First-principles data

We ran r2SCAN on CdCoTi2O6 in Pmc21 (remark: another spin order may be lower) and found that its magnetic moment per formula unit is 3.0 μB. We ran r2SCAN on Lu2ScRhC4 in No. 71 and found that its magnetic moment per formula unit is 0.00 μB. When Fe2In3 in No. 164 is calculated with LDA (remark: another spin order may be lower), the magnetic moment per formula unit is 4.03 μB. When LaCu11Al in No. 12 is calculated with r2SCAN, the magnetic moment per formula unit is 0.00 μB. When La2HfO5 in No. 11 is calculated with PBE, the magnetic moment per formula unit is 0.00 μB. When Rh36IrSn23 in No. 146 is calculated with r2SCAN (remark: the magnetic order is undecided), the magnetic moment per formula unit is 1.76 μB. When antiperovskite La3InO in Pm-3m is calculated with r²SCAN+rVV10, the magnetic moment per formula unit is 0.00 μB. When FeSbSe in No. 14 is calculated with r2SCAN, the magnetic moment per formula unit is 0.00 μB. When La3CoAl3Ge2 in No. 189 is calculated with r2SCAN, the magnetic moment per formula unit is 0.00 μB. We ran r²SCAN+rVV10 on NaLaUS4 in No. 74 and found that its magnetic moment per formula unit is 2.00 μB. We ran r2SCAN on CaPt3Cu2 in No. 191 and found that its magnetic moment per formula unit is 0.00 μB. When Mn3Co6Ge2P in No. 63 is calculated with r2SCAN, the magnetic moment per formula unit is 16.08 μB. When chalcopyrite BeSiN2 is calculated with r2SCAN, the magnetic moment per formula unit is 0.00 μB. We ran r²SCAN+rVV10 on YMg3AsP2 in No. 186 and found that its magnetic moment per formula unit is 0.00 μB. When Ti3Ge in No. 221 is calculated with r2SCAN, the magnetic moment per formula unit is 0.00 μB. When MnFe3Al2 in No. 65 is calculated with PBEsol, the magnetic moment per formula unit is 1.57 μB. When MnFe4Co2 in No. 42 is calculated with PBEsol (remark: another spin order may be lower), the magnetic moment per formula unit is 13.98 μB. When BiSBr in P3m1 is calculated with r²SCAN+D4, the magnetic moment per formula unit is 0.00 μB. We ran r²SCAN+U+rVV10 on CoOF in No. 8 and found that its magnetic moment per formula unit is 0.00 μB. When Ho5In3 in No. 127 is calculated with r2SCAN (remark: 4f moments left out; the magnetic order is undecided), the magnetic moment per formula unit is 0.70 μB. When PdIn2Te3 in P-3m1 is calculated with PBEsol, the magnetic moment per formula unit is 0.00 μB. When NaBa2CeSe4 in P2/m is calculated with r²SCAN+rVV10, the magnetic moment per formula unit is 1.00 μB. We ran PBE on Cu2Co3Ni3 in P-4m2 (remark: another spin order may be lower) and found that its magnetic moment per formula unit is 6.98 μB. We ran r2SCAN on RuRhInSb4 in No. 14 and found that its magnetic moment per formula unit is 0.00 μB. When NiMo2S4 in P-3m1 is calculated with r²SCAN+rVV10, the magnetic moment per formula unit is 0.00 μB. When AgCNO in No. 63 is calculated with r²SCAN+rVV10, the magnetic moment per formula unit is 0.00 μB. We ran WC on HfFe5 in No. 216 and found that its magnetic moment per formula unit is 9.70 μB. We ran r2SCAN on Ba2UO4Se2 in C2/m (remark: the magnetic order is undecided) and found that its magnetic moment per formula unit is 0.00 μB. We ran r2SCAN on Fe2Bi3O7 in No. 9 (remark: another spin order may be lower) and found that its magnetic moment per formula unit is 0.67 μB. We ran r2SCAN on Ti4FeSb2 in No. 140 and found that its magnetic moment per formula unit is 0.00 μB. We ran r2SCAN on SO2 in Aea2 and found that its magnetic moment per formula unit is 0.00 μB. We ran HSE06 on orthorhombic YbFeO3 in Pnma (remark: other calculations of this phase find no net moment) and found that its magnetic moment per formula unit is 6.0 μB.